Calculated properties

Y$_2$Ni$_2$In (P4/mbm)
functional: r2SCAN
In 5p orbital occupancy per atom: 2.4
normalized first moment of the occupied In 5p projected density of states about E$_F$: -2.28 eV

Ba2Sr6Ni (Fm-3m)
functional: r2SCAN
Ba 5p orbital occupancy per atom: 6.0
normalized first moment of the occupied Ba 5p projected density of states about E$_F$: -14.73 eV
Ni 3d orbital occupancy per atom: 9.2
normalized first moment of the occupied Ni 3d projected density of states about E$_F$: -1.42 eV

BaTe (Pm-3m)
functional: r2SCAN+rVV10
Ba 5p orbital occupancy per atom: 6.0
occupied Ba 5p band center relative to the valence band maximum: -13.59 eV
Te 5s orbital occupancy per atom: 1.9
occupied Te 5s band center relative to the valence band maximum: -10.01 eV
Te 5p orbital occupancy per atom: 5.4
occupied Te 5p band center relative to the valence band maximum: -1.70 eV

Ba$_6$Ge$_2$ON (Fm$\bar{3}$m)
functional: r2SCAN+rVV10
Ba 5p orbital occupancy per atom: 5.9
normalized first moment of the occupied Ba 5p projected density of states about E$_F$: -13.26 eV
Ge 4s orbital occupancy per atom: 1.8
normalized first moment of the occupied Ge 4s projected density of states about E$_F$: -6.76 eV
Ge 4p orbital occupancy per atom: 4.0
normalized first moment of the occupied Ge 4p projected density of states about E$_F$: -0.48 eV

BiVO$_3$F (P2$_1$/c)
functional: r2SCAN+U
Bi 6s orbital occupancy per atom: 1.7
occupied Bi 6s band center relative to the valence band maximum: -8.85 eV
Bi 6p orbital occupancy per atom: 1.2
occupied Bi 6p band center relative to the valence band maximum: -4.60 eV
V 3d orbital occupancy per atom: 3.0
occupied V 3d band center relative to the valence band maximum: -3.42 eV

C$_{16}$H$_{13}$Br$_2$ClN$_2$O$_3$ (P2$_1$)
functional: r2SCAN+rVV10
C 2p orbital occupancy per atom: 2.7
occupied C 2p band center relative to the valence band maximum: -4.95 eV
H 1s orbital occupancy per atom: 0.7
occupied H 1s band center relative to the valence band maximum: -5.55 eV
O 2p orbital occupancy per atom: 4.5
occupied O 2p band center relative to the valence band maximum: -3.49 eV

Eu$_5$Pd$_2$ (C2/c)
functional: r2SCAN
Eu 5d orbital occupancy per atom: 1.4
normalized first moment of the occupied Eu 5d projected density of states about E$_F$: -1.56 eV
Eu 4f orbital occupancy per atom: 6.9
normalized first moment of the occupied Eu 4f projected density of states about E$_F$: -0.45 eV
Pd 4d orbital occupancy per atom: 9.3
normalized first moment of the occupied Pd 4d projected density of states about E$_F$: -3.13 eV

RuPt6Zn (P4/mmm)
functional: r2SCAN
Ru 4d orbital occupancy per atom: 7.1
normalized first moment of the occupied Ru 4d projected density of states about E$_F$: -3.14 eV
Pt 5d orbital occupancy per atom: 9.0
normalized first moment of the occupied Pt 5d projected density of states about E$_F$: -3.55 eV
Zn 3d orbital occupancy per atom: 10
normalized first moment of the occupied Zn 3d projected density of states about E$_F$: -7.28 eV

VNiSb (P4/nmm)
functional: r2SCAN
V 3d orbital occupancy per atom: 4.0
normalized first moment of the occupied V 3d projected density of states about E$_F$: -1.88 eV
Ni 3d orbital occupancy per atom: 8.9
normalized first moment of the occupied Ni 3d projected density of states about E$_F$: -2.03 eV
Sb 5s orbital occupancy per atom: 1.7
normalized first moment of the occupied Sb 5s projected density of states about E$_F$: -10.03 eV

Mg$_2$NbIr (F$\bar{4}$3m)
functional: r2SCAN
Nb 4d orbital occupancy per atom: 4.8
occupied Nb 4d band center relative to the valence band maximum: -2.09 eV
Ir 5d orbital occupancy per atom: 8.1
occupied Ir 5d band center relative to the valence band maximum: -2.91 eV

Sc3Hf4TaN8 (R-3m)
functional: r2SCAN
Sc 3d orbital occupancy per atom: 1.6
normalized first moment of the occupied Sc 3d projected density of states about E$_F$: -4.32 eV
Hf 5d orbital occupancy per atom: 2.3
normalized first moment of the occupied Hf 5d projected density of states about E$_F$: -4.96 eV
Ta 5d orbital occupancy per atom: 3.3
normalized first moment of the occupied Ta 5d projected density of states about E$_F$: -4.18 eV

CaMg$_2$Au$_4$In (R$\bar{3}$m)
functional: r2SCAN
Au 5d orbital occupancy per atom: 9.8
normalized first moment of the occupied Au 5d projected density of states about E$_F$: -4.86 eV
In 5s orbital occupancy per atom: 1.5
normalized first moment of the occupied In 5s projected density of states about E$_F$: -5.86 eV
In 5p orbital occupancy per atom: 2.8
normalized first moment of the occupied In 5p projected density of states about E$_F$: -3.79 eV

La$_2$Zn$_5$Al$_3$ (P$\bar{4}$m2)
functional: r2SCAN
Al 3p orbital occupancy per atom: 2.5
normalized first moment of the occupied Al 3p projected density of states about E$_F$: -2.80 eV

Fe$_4$O$_4$(AsO$_4$)$_3$ (P$\bar{4}$3m)
functional: r2SCAN+U
Fe 3d orbital occupancy per atom: 5.6
occupied Fe 3d band center relative to the valence band maximum: -5.64 eV
As 4s orbital occupancy per atom: 0.5
occupied As 4s band center relative to the valence band maximum: -8.90 eV
As 4p orbital occupancy per atom: 1.1
occupied As 4p band center relative to the valence band maximum: -4.80 eV

YCu2GaAl (P4/nmm)
functional: r2SCAN
Y 4d orbital occupancy per atom: 2.1
normalized first moment of the occupied Y 4d projected density of states about E$_F$: -2.21 eV
Cu 3d orbital occupancy per atom: 9.7
normalized first moment of the occupied Cu 3d projected density of states about E$_F$: -3.45 eV
Ga 4s orbital occupancy per atom: 1.3
normalized first moment of the occupied Ga 4s projected density of states about E$_F$: -6.69 eV

CuMgGe$_2$O$_6$ (C2/c)
functional: r2SCAN+U
Cu 3d orbital occupancy per atom: 9.2
occupied Cu 3d band center relative to the valence band maximum: -3.21 eV
Ge 4s orbital occupancy per atom: 0.5
occupied Ge 4s band center relative to the valence band maximum: -7.63 eV
Ge 4p orbital occupancy per atom: 1.0
occupied Ge 4p band center relative to the valence band maximum: -4.52 eV

CaYRh$_2$As$_2$ (P$\bar{3}$m1)
functional: r2SCAN
As 4p orbital occupancy per atom: 3.9
normalized first moment of the occupied As 4p projected density of states about E$_F$: -3.62 eV

Cs$_2$TcBr$_5$F (I4mm)
functional: r2SCAN+rVV10
Cs 5p orbital occupancy per atom: 6.0
occupied Cs 5p band center relative to the valence band maximum: -6.60 eV
Tc 4d orbital occupancy per atom: 5.1
occupied Tc 4d band center relative to the valence band maximum: -2.60 eV
Br 4p orbital occupancy per atom: 5.4
occupied Br 4p band center relative to the valence band maximum: -1.56 eV

Hf6Cu7Zn16 (Fm-3m)
functional: r2SCAN
Hf 5d orbital occupancy per atom: 3.6
normalized first moment of the occupied Hf 5d projected density of states about E$_F$: -1.97 eV
Cu 3d orbital occupancy per atom: 9.8
normalized first moment of the occupied Cu 3d projected density of states about E$_F$: -3.43 eV
Zn 3d orbital occupancy per atom: 9.9
normalized first moment of the occupied Zn 3d projected density of states about E$_F$: -7.54 eV

CaCu$_2$In (Pmma)
functional: r2SCAN
Cu 3d orbital occupancy per atom: 9.8
normalized first moment of the occupied Cu 3d projected density of states about E$_F$: -3.09 eV
In 5s orbital occupancy per atom: 1.5
normalized first moment of the occupied In 5s projected density of states about E$_F$: -5.62 eV
In 5p orbital occupancy per atom: 2.8
normalized first moment of the occupied In 5p projected density of states about E$_F$: -2.36 eV

Y4Rh7Ge6 (Im-3m)
functional: r2SCAN
Y 4d orbital occupancy per atom: 2.0
normalized first moment of the occupied Y 4d projected density of states about E$_F$: -3.00 eV
Rh 4d orbital occupancy per atom: 8.3
normalized first moment of the occupied Rh 4d projected density of states about E$_F$: -2.67 eV
Ge 4s orbital occupancy per atom: 1.3
normalized first moment of the occupied Ge 4s projected density of states about E$_F$: -9.09 eV

Rh$_4$IrCu (C2/m)
functional: r2SCAN
Rh 4d orbital occupancy per atom: 8.2
normalized first moment of the occupied Rh 4d projected density of states about E$_F$: -3.04 eV
Ir 5d orbital occupancy per atom: 7.8
normalized first moment of the occupied Ir 5d projected density of states about E$_F$: -3.68 eV
Cu 3d orbital occupancy per atom: 9.7
normalized first moment of the occupied Cu 3d projected density of states about E$_F$: -2.73 eV

Cr2TeSe2 (Immm)
functional: r2SCAN
Cr 3d orbital occupancy per atom: 4.8
normalized first moment of the occupied Cr 3d projected density of states about E$_F$: -2.43 eV
Te 5s orbital occupancy per atom: 1.8
normalized first moment of the occupied Te 5s projected density of states about E$_F$: -11.12 eV
Te 5p orbital occupancy per atom: 4.6
normalized first moment of the occupied Te 5p projected density of states about E$_F$: -2.49 eV

MnSi$_3$P$_3$ (P2$_1$)
functional: r2SCAN
Mn 3d orbital occupancy per atom: 5.8
normalized first moment of the occupied Mn 3d projected density of states about E$_F$: -2.71 eV
Si 3p orbital occupancy per atom: 2.6
P 3p orbital occupancy per atom: 3.7
normalized first moment of the occupied P 3p projected density of states about E$_F$: -4.51 eV

CuCo$_4$InSe$_8$ (F$\bar{4}$3m)
functional: r2SCAN
In 5p orbital occupancy per atom: 1.6
Se 4p orbital occupancy per atom: 4.5
occupied Se 4p band center relative to the valence band maximum: -3.67 eV

Au$_3$Sn$_2$Ge$_2$ (C2/m)
functional: r2SCAN
Ge 4s orbital occupancy per atom: 1.6
normalized first moment of the occupied Ge 4s projected density of states about E$_F$: -8.45 eV
Ge 4p orbital occupancy per atom: 2.8
normalized first moment of the occupied Ge 4p projected density of states about E$_F$: -3.68 eV

Cu$_4$ZnFeGe$_2$S$_8$ (Amm2)
functional: r2SCAN
Ge 4s orbital occupancy per atom: 1.3
occupied Ge 4s band center relative to the valence band maximum: -10.77 eV
Ge 4p orbital occupancy per atom: 2.2
S 3p orbital occupancy per atom: 4.8
occupied S 3p band center relative to the valence band maximum: -4.26 eV

La$_3$Fe$_7$Ga$_2$ (R$\bar{3}$m)
functional: r2SCAN
La 5d orbital occupancy per atom: 2.6
normalized first moment of the occupied La 5d projected density of states about E$_F$: -2.12 eV
La 4f orbital occupancy per atom: 0.2
normalized first moment of the occupied La 4f projected density of states about E$_F$: -1.44 eV
Fe 3d orbital occupancy per atom: 6.7
normalized first moment of the occupied Fe 3d projected density of states about E$_F$: -2.50 eV

La$_4$YS$_5$ (I4/m)
functional: r2SCAN
La 5d orbital occupancy per atom: 2.1
La 4f orbital occupancy per atom: 0.2
normalized first moment of the occupied La 4f projected density of states about E$_F$: -2.45 eV
Y 4d orbital occupancy per atom: 1.9
S 3p orbital occupancy per atom: 4.5
normalized first moment of the occupied S 3p projected density of states about E$_F$: -4.81 eV

BiPaS$_4$ (P2/m)
functional: r2SCAN+rVV10
S 3p orbital occupancy per atom: 4.4
occupied S 3p band center relative to the valence band maximum: -1.74 eV

TlRa2BiO6 (I4/m)
functional: r2SCAN
Bi 6p orbital occupancy per atom: 1.2
occupied Bi 6p band center relative to the valence band maximum: -3.64 eV
O 2p orbital occupancy per atom: 5.1
occupied O 2p band center relative to the valence band maximum: -1.40 eV

Fe$_3$Co (P$\bar{1}$)
functional: r2SCAN
Fe 3d orbital occupancy per atom: 6.8
normalized first moment of the occupied Fe 3d projected density of states about E$_F$: -2.53 eV
Co 3d orbital occupancy per atom: 7.8
normalized first moment of the occupied Co 3d projected density of states about E$_F$: -2.68 eV